First-principles data

Q: What does HSE06 give for Ba4Mg3Zn (space group P4/mmm)?
A: The cell volume is 322.4 Å³ and the number of formula units Z is 1.

Q: What does HSE06 give for Li3AlP2 (space group Ibam)?
A: The volume of the conventional unit cell is 388.2 Å³ and the number of formula units Z is 4.

Task: estimate the r2SCAN result for ringwoodite (Mg2SiO4).
Answer: volume of the unit cell (Z = 8) 524.2 Å³

Task: estimate the LDA result for SrCa2SSe2 (space group Immm).
Answer: cell volume 298.9 Å³ and number of atoms in the cell 12

Task: estimate the optB88-vdW result for AgLiTa2S6 (space group Cmmm).
Answer: unit-cell volume (20 atoms) 401.8 Å³

Q: What does PET-OMat-S (machine-learned potential) give for Ni2NCl (space group P-4m2)?
A: The unit cell volume is 53.43 Å³, the number of atoms in the cell is 4 and the volume per atom is 13.36 Å³.

Q: What does r2SCAN give for Cs2Te5 (space group Cmcm)?
A: The cell volume V (Z = 4) is 1221 Å³.

Task: estimate the HSE06 result for Zr2AlN (space group R-3m).
Answer: unit cell volume (hexagonal axes) 195.0 Å³, number of formula units Z 3 and volume per atom 16.25 Å³

Task: estimate the r2SCAN result for tetragonal BiOI.
Answer: unit cell volume (6 atoms) 154.3 Å³ and volume per atom 25.71 Å³

Task: estimate the r2SCAN result for VAlO3 (space group R-3).
Answer: unit cell volume (hexagonal axes, 30 atoms) 278.5 Å³

Task: estimate the r2SCAN result for ScWRu2 (space group Fm-3m).
Answer: unit cell volume (16 atoms) 245.3 Å³

Q: What does r2SCAN give for NiPtBr6 (space group R-3) (remark: not the ground state)?
A: The unit-cell volume (hexagonal axes, Z = 3) is 597.7 Å³ and the volume per atom is 24.90 Å³.